compound, space group, functional, result
MgHfRh4Zn2, P4/mmm, DFT (r2SCAN), energy above the hull (EAH) 1 meV atom⁻¹; E_coh 4.82 eV per atom; electronic density of states at the Fermi level N(EF) 0.34 per eV per atom; γ_bare 6.48 mJ/(mol K²); calculated density 10.66 g/cm³; DFT+SOC formation energy -0.718 eV per atom
EuMoO4Br, "P-1, no. 2", DFT (r2SCAN), energy above the hull (EAH) 0.0 meV atom⁻¹; E_coh 5.34 eV per atom; electronic density of states at the Fermi level N(EF) 0.36 per eV per atom; γ_bare 5.95 mJ/(mol K²); calculated density 5.00 g/cm³